Within MACE-MPA-0 (machine-learned potential), monoclinic Ge₃PbC₄ (Pm) is found to have a unit cell volume of 124.7 Å³, a number of formula units Z of 1 and a volume per atom of 15.58 Å³.
cubic GdCu₄In (F4̄3m) was studied in GGA-PBEsol, where its unit cell volume (Z = 4) equals 366.3 Å³.
hexagonal LaHg₂ (P6/mmm) was studied in r2SCAN+D4, where its unit cell volume (Z = 1) equals 78.39 Å³.
Within GGA-PBEsol, rhombohedral Li₂SrZn₂Si₂ (R3̄m) is found to have a unit cell volume (hexagonal axes, Z = 3) of 383.2 Å³.
Within r²SCAN, BaZn2Sb2 (Pnma) is found to have a unit cell volume of 558.8 Å³ and a number of atoms in the cell of 20.
orthorhombic NiRhGaAl (Pmmm) was studied in r²SCAN, where its unit cell volume equals 50.92 Å³ and its number of formula units Z equals 1.
monoclinic ZrWSn₂S₈ (C2/m) was studied in GGA-PBEsol, where its unit cell volume (Z = 2) equals 545.5 Å³.
Ag3Sn (P63/mmc) was studied in r²SCAN, where its unit cell volume (8 atoms) equals 150.7 Å³.
tetragonal SrPdZnAsSb (P4/nmm) was studied in GGA-PBEsol, where its unit cell volume (10 atoms) equals 216.9 Å³ and its volume per atom equals 21.69 Å³.
γ-CuI (F-43m) was studied in r2SCAN+D4, where its unit cell volume equals 215.2 Å³ and its number of atoms in the cell equals 8.
SnSi3 (C2/m) was studied in GGA-PBEsol, where its unit cell volume (16 atoms) equals 369.1 Å³ and its volume per atom equals 23.07 Å³.
YAl (Pm-3m) was studied in r²SCAN, where its unit cell volume (Z = 1) equals 46.73 Å³.
orthorhombic UWB₄ (Pbam) was studied in r²SCAN, where its unit cell volume (24 atoms) equals 254.2 Å³ and its volume per atom equals 10.59 Å³.
cubic ScMnRh₂ (Fm3̄m) was studied in r²SCAN, where its unit cell volume equals 243.5 Å³, its number of atoms in the cell equals 16 and its volume per atom equals 15.22 Å³.
Within GGA-PBE, Sc3In2N5 (C2/m) is found to have a unit cell volume of 242.4 Å³, a number of formula units Z of 2 and a volume per atom of 12.12 Å³.
Within r²SCAN, trigonal Y₁₀TiB₁₆O₃ (P3̄m1) is found to have a unit cell volume (Z = 1) of 362.1 Å³.
Within GGA-PBEsol, rhombohedral CdBe₄S₃Se₂ (R3m) is found to have a unit cell volume (hexagonal axes) of 515.3 Å³ and a number of formula units Z of 3.
PbSnGe2Se4 (Pm) was studied in r²SCAN, where its unit cell volume equals 216.4 Å³, its number of atoms in the cell equals 8 and its volume per atom equals 27.05 Å³.
hexagonal VS (P6̄m2) was studied in GGA-PBE, where its unit cell volume (Z = 1) equals 26.50 Å³.
Within r²SCAN, orthorhombic BaFe₄O₇ (Pmmn) is found to have a unit cell volume (Z = 2) of 315.4 Å³.
triclinic BiSb₃P₄S₄ (P1) was studied in vdW-DF2, where its unit cell volume equals 372.0 Å³ and its number of atoms in the cell equals 12.
Within SevenNet-0 (machine-learned potential), triclinic LiSrCuCl₃F₃ (P1) (remark: not the ground state) is found to have a unit cell volume of 159.3 Å³ and a number of atoms in the cell of 9.
trigonal PtTeSe (P3m1) was studied in r²SCAN, where its unit cell volume equals 71.30 Å³ and its number of formula units Z equals 1.
Within optB88-vdW, monoclinic Sc₃AlN₄ (Cm) is found to have a unit cell volume of 203.8 Å³ and a number of atoms in the cell of 16.
orthorhombic VNi₆Pt₅ (Immm) was studied in r²SCAN, where its unit cell volume equals 308.2 Å³, its number of formula units Z equals 2 and its volume per atom equals 12.84 Å³.
Tl3P11 (Cm) was studied in r2SCAN+rVV10, where its unit cell volume (Z = 2) equals 670.9 Å³ and its volume per atom equals 23.96 Å³.
Within PET-MAD-S 1.6 (machine-learned potential), rhombohedral CdZn₃Te₄ (R3m) is found to have a unit cell volume (hexagonal axes) of 722.3 Å³ and a number of formula units Z of 3.
Within optPBE-vdW, tetragonal Hf₄Ru (I4/m) is found to have a unit cell volume (10 atoms) of 201.7 Å³.
Within PET-OMAD-S (machine-learned potential), rhombohedral CSi₃ (R3m) is found to have a unit cell volume (hexagonal axes, 12 atoms) of 174.5 Å³.
CsCl-type BePd was studied in GGA-PBEsol, where its unit cell volume (Z = 1) equals 21.91 Å³.
Within r²SCAN, Pb3S2Cl2 (C2/m) is found to have a unit cell volume (Z = 2) of 451.4 Å³ and a volume per atom of 32.24 Å³.
orthorhombic KNbO₃ (Amm2) was studied in r2SCAN-L, where its unit cell volume (10 atoms) equals 130.5 Å³.